First-principles data

- calcium tin oxide (CaSn2O4) (space group Imma): r²SCAN + spin-orbit coupling Seebeck coefficient along a at zero doping and T = 900 K -522 μV/K, intrinsic b-axis thermopower at 900 K 113 μV/K, Seebeck coefficient along c at zero doping and T = 900 K -550 μV/K
- thulium palladium arsenide (TmPdAs) (space group Pnma): r²SCAN + spin-orbit coupling (remark: The undoped crystal's own electrons and holes change the coefficient by 10 μV/K or more up to 10¹⁹ per cm³ at 300 K, up to 10²⁰ at 600 K and up to 10²⁰ at 900 K, and the second set's often at heavier doping and lower temperature too. Those values, of which some even have their sign reversed, hang on the gap, and on giving electrons and holes the same relaxation time. r2SCAN usually makes a gap too narrow. In the DFT code and without spin-orbit coupling, HSE06 gives these bands no gap) Seebeck coefficient along c at zero doping and T = 300 K -28 μV/K, Seebeck coefficient along c at zero doping and T = 600 K -48 μV/K, Seebeck coefficient along c at zero doping and T = 900 K -58 μV/K
- C (space group R-3m): r²SCAN + spin-orbit coupling (remark: The undoped crystal's own electrons and holes change the coefficient by 10 μV/K or more up to 10²⁰ per cm³ at 300 K, up to 10²⁰ at 600 K and up to 10²⁰ at 900 K, and the second set's often at heavier doping and lower temperature too. Those values, of which some even have their sign reversed, hang on the overlap, and on giving electrons and holes the same relaxation time. r2SCAN can close a real gap. HSE06 gives these bands no gap) intrinsic Seebeck coefficient at room temperature -4 μV/K, intrinsic Seebeck coefficient at 600 K -4 μV/K, intrinsic Seebeck coefficient at 900 K -3 μV/K
- ordered InSb0.5P0.5 (space group I-42d): r²SCAN + spin-orbit coupling (remark: The undoped crystal's own electrons and holes change the coefficient by 10 μV/K or more up to 10¹⁸ per cm³ at 600 K and up to 10¹⁹ at 900 K, and the second set's often at heavier doping and lower temperature too. Those values, of which some even have their sign reversed, hang on the gap, and on giving electrons and holes the same relaxation time. r2SCAN usually makes a gap too narrow. HSE06 gives these bands a gap of 0.69 eV) intrinsic Seebeck coefficient at room temperature -532 μV/K, intrinsic Seebeck coefficient at 600 K -270 μV/K, intrinsic Seebeck coefficient at 900 K -179 μV/K
- strontium indium arsenide (SrInAs) (space group Pnma): HSE06 + spin-orbit coupling Seebeck coefficient along c at zero doping and T = 300 K -54 μV/K, Seebeck coefficient along c at zero doping and T = 600 K -79 μV/K, Seebeck coefficient along c at zero doping and T = 900 K -89 μV/K
- barium hafnium sulfide (Ba5Hf4S13) (space group I4/mmm): HSE06 + spin-orbit coupling Seebeck coefficient along a at zero doping and T = 900 K -557 μV/K
- zinc-blende Ge0.5Si0.5: HSE06 + spin-orbit coupling intrinsic Seebeck coefficient at 600 K -71 μV/K, intrinsic Seebeck coefficient at 900 K -39 μV/K
- RhBO3 (space group R-3c): r²SCAN + spin-orbit coupling (remark: The undoped crystal's own electrons and holes change the coefficient by 10 μV/K or more up to 10¹⁸ per cm³ at 900 K, and the second set's often at heavier doping and lower temperature too. Those values hang on the gap, and on giving electrons and holes the same relaxation time. r2SCAN usually makes a gap too narrow. HSE06 gives these bands a gap of 3.13 eV) Seebeck coefficient along a at zero doping and T = 900 K -445 μV/K, Seebeck coefficient along c at zero doping and T = 900 K -366 μV/K
- Cu2HgGeSe2S2 (space group C2): r²SCAN + spin-orbit coupling (remark: The undoped crystal's own electrons and holes change the coefficient by 10 μV/K or more up to 10¹⁹ per cm³ at 300 K, up to 10²⁰ at 600 K and up to 10²⁰ at 900 K, and the second set's often at heavier doping and lower temperature too. Those values, of which some even have their sign reversed, hang on the gap, and on giving electrons and holes the same relaxation time. r2SCAN usually makes a gap too narrow. HSE06 gives these bands a gap of 0.74 eV) thermopower S at room temperature (undoped, direction of third-highest electrical conductivity) -132 μV/K, thermopower S at 600 K (undoped, direction of third-highest electrical conductivity) -93 μV/K, thermopower S at 900 K (undoped, direction of third-highest electrical conductivity) -90 μV/K
- yttrium magnesium germanide (Y2MgGe2) (space group P4/mbm): r²SCAN + spin-orbit coupling (remark: The undoped crystal's own electrons and holes change the coefficient by 10 μV/K or more up to 10²¹ per cm³ at 300 K, up to 10²¹ at 600 K and up to 10²¹ at 900 K, and the second set's often at heavier doping and lower temperature too. Those values hang on the overlap, and on giving electrons and holes the same relaxation time. r2SCAN can close a real gap. HSE06 gives these bands no gap) Seebeck coefficient along a at zero doping and T = 300 K 8 μV/K, Seebeck coefficient along a at zero doping and T = 600 K 15 μV/K, Seebeck coefficient along a at zero doping and T = 900 K 23 μV/K, Seebeck coefficient along c at zero doping and T = 300 K -3 μV/K, Seebeck coefficient along c at zero doping and T = 600 K -7 μV/K, Seebeck coefficient along c at zero doping and T = 900 K -10 μV/K
- Ag2CdSiO4 (space group I-4): HSE06 + spin-orbit coupling intrinsic Seebeck coefficient at 600 K -610 μV/K, intrinsic Seebeck coefficient at 900 K -453 μV/K
- ZnInAsSe (space group R3m): r²SCAN + spin-orbit coupling (remark: The undoped crystal's own electrons and holes change the coefficient by 10 μV/K or more up to 10¹⁹ per cm³ at 900 K, and the second set's often at heavier doping and lower temperature too. Those values hang on the gap, and on giving electrons and holes the same relaxation time. r2SCAN usually makes a gap too narrow. HSE06 gives these bands a gap of 0.90 eV) Seebeck coefficient along a at zero doping and T = 300 K -416 μV/K, Seebeck coefficient along a at zero doping and T = 600 K -259 μV/K, Seebeck coefficient along a at zero doping and T = 900 K -176 μV/K, Seebeck coefficient along c at zero doping and T = 300 K -920 μV/K, Seebeck coefficient along c at zero doping and T = 600 K -494 μV/K, Seebeck coefficient along c at zero doping and T = 900 K -351 μV/K
- BeSnAsP (space group I212121): r²SCAN + spin-orbit coupling (remark: The undoped crystal's own electrons and holes change the coefficient by 10 μV/K or more up to 10¹⁸ per cm³ at 900 K, and the second set's often at heavier doping and lower temperature too. Those values hang on the gap, and on giving electrons and holes the same relaxation time. r2SCAN usually makes a gap too narrow. HSE06 gives these bands a gap of 1.33 eV) Seebeck coefficient along a at zero doping and T = 600 K -112 μV/K, Seebeck coefficient along a at zero doping and T = 900 K -82 μV/K, intrinsic b-axis thermopower at 600 K -204 μV/K, intrinsic b-axis thermopower at 900 K -123 μV/K, Seebeck coefficient along c at zero doping and T = 600 K 640 μV/K, Seebeck coefficient along c at zero doping and T = 900 K 452 μV/K
- Sn2P2Se6 (space group P21/c): HSE06 + spin-orbit coupling intrinsic Seebeck coefficient along the direction of highest electrical conductivity at 900 K -650 μV/K, S (undoped, second-best conducting axis, 900 K) 136 μV/K, thermopower S at 900 K (undoped, direction of third-highest electrical conductivity) -462 μV/K
- BaYCuTeSe2 (space group Cmcm): HSE06 + spin-orbit coupling Seebeck coefficient along a at zero doping and T = 900 K -52 μV/K, intrinsic b-axis thermopower at 600 K -595 μV/K, intrinsic b-axis thermopower at 900 K -536 μV/K, Seebeck coefficient along c at zero doping and T = 600 K 296 μV/K, Seebeck coefficient along c at zero doping and T = 900 K 202 μV/K
- intermetallic Sr2Bi (space group I4/mmm): HSE06 + spin-orbit coupling Seebeck coefficient along a at zero doping and T = 600 K -23 μV/K, Seebeck coefficient along a at zero doping and T = 900 K -32 μV/K, Seebeck coefficient along c at zero doping and T = 300 K 154 μV/K, Seebeck coefficient along c at zero doping and T = 600 K 141 μV/K, Seebeck coefficient along c at zero doping and T = 900 K 79 μV/K
- Ag3SbS4 (space group Pmn21): r²SCAN + spin-orbit coupling (remark: The undoped crystal's own electrons and holes change the coefficient by 10 μV/K or more up to 10¹⁸ per cm³ at 600 K and up to 10¹⁹ at 900 K, and the second set's often at heavier doping and lower temperature too. Those values, of which some even have their sign reversed, hang on the gap, and on giving electrons and holes the same relaxation time. r2SCAN usually makes a gap too narrow. HSE06 gives these bands a gap of 1.20 eV) intrinsic Seebeck coefficient at room temperature -652 μV/K, intrinsic Seebeck coefficient at 600 K -344 μV/K, intrinsic Seebeck coefficient at 900 K -232 μV/K
- bismuth telluride (BiTe2) (space group C2/m): HSE06 + spin-orbit coupling thermopower S at room temperature (undoped, direction of third-highest electrical conductivity) -15 μV/K, thermopower S at 600 K (undoped, direction of third-highest electrical conductivity) -40 μV/K, thermopower S at 900 K (undoped, direction of third-highest electrical conductivity) -69 μV/K
- thallium lead zirconium selenide (Tl2PbZrSe4) (space group C2/c): HSE06 + spin-orbit coupling intrinsic Seebeck coefficient along the direction of highest electrical conductivity at 600 K 124 μV/K, intrinsic Seebeck coefficient along the direction of highest electrical conductivity at 900 K 121 μV/K, S (undoped, second-best conducting axis, 600 K) 29 μV/K, S (undoped, second-best conducting axis, 900 K) 39 μV/K, thermopower S at 600 K (undoped, direction of third-highest electrical conductivity) 19 μV/K, thermopower S at 900 K (undoped, direction of third-highest electrical conductivity) 44 μV/K
- W2MoSe4S2 (space group P3m1): r²SCAN + spin-orbit coupling (remark: The undoped crystal's own electrons and holes change the coefficient by 10 μV/K or more up to 10¹⁸ per cm³ at 600 K and up to 10¹⁹ at 900 K, and the second set's often at heavier doping and lower temperature too. Those values, of which some even have their sign reversed, hang on the gap, and on giving electrons and holes the same relaxation time. r2SCAN usually makes a gap too narrow. HSE06 gives these bands a gap of 0.84 eV) Seebeck coefficient along a at zero doping and T = 300 K -205 μV/K, Seebeck coefficient along a at zero doping and T = 600 K -167 μV/K, Seebeck coefficient along a at zero doping and T = 900 K -139 μV/K
- palladium platinum sulfide (PdPtS2) (space group Pmmm): r²SCAN + spin-orbit coupling (remark: The undoped crystal's own electrons and holes change the coefficient by 10 μV/K or more up to 10¹⁹ per cm³ at 300 K, up to 10²⁰ at 600 K and up to 10²⁰ at 900 K, and the second set's often at heavier doping and lower temperature too. Those values hang on the gap, and on giving electrons and holes the same relaxation time. r2SCAN usually makes a gap too narrow. HSE06 gives these bands a gap of 0.96 eV) intrinsic Seebeck coefficient at room temperature 62 μV/K, intrinsic Seebeck coefficient at 600 K 29 μV/K, intrinsic Seebeck coefficient at 900 K 3 μV/K
- beryllium tin antimonide (BeSnSb2) (space group I-42d): r²SCAN + spin-orbit coupling (remark: The undoped crystal's own electrons and holes change the coefficient by 10 μV/K or more up to 10¹⁹ per cm³ at 300 K, up to 10¹⁹ at 600 K and up to 10²⁰ at 900 K, and the second set's often at heavier doping and lower temperature too. Those values hang on the gap, and on giving electrons and holes the same relaxation time. r2SCAN usually makes a gap too narrow. HSE06 gives these bands a gap of 0.37 eV) Seebeck coefficient along a at zero doping and T = 300 K -47 μV/K, Seebeck coefficient along a at zero doping and T = 600 K -37 μV/K, Seebeck coefficient along a at zero doping and T = 900 K -33 μV/K, Seebeck coefficient along c at zero doping and T = 300 K 145 μV/K, Seebeck coefficient along c at zero doping and T = 600 K 159 μV/K, Seebeck coefficient along c at zero doping and T = 900 K 154 μV/K
- CaYCuS3 (space group Cmcm): r²SCAN + spin-orbit coupling Seebeck coefficient along a at zero doping and T = 900 K -471 μV/K, intrinsic b-axis thermopower at 900 K -412 μV/K
- Ca3Si2P4 (space group P21/c): r²SCAN + spin-orbit coupling (remark: The undoped crystal's own electrons and holes change the coefficient by 10 μV/K or more up to 10¹⁸ per cm³ at 900 K, and the second set's often at heavier doping and lower temperature too. Those values hang on the gap, and on giving electrons and holes the same relaxation time. r2SCAN usually makes a gap too narrow. HSE06 gives these bands a gap of 1.52 eV) intrinsic Seebeck coefficient along the direction of highest electrical conductivity at 600 K -472 μV/K, intrinsic Seebeck coefficient along the direction of highest electrical conductivity at 900 K -425 μV/K, S (undoped, second-best conducting axis, 600 K) -362 μV/K, S (undoped, second-best conducting axis, 900 K) -238 μV/K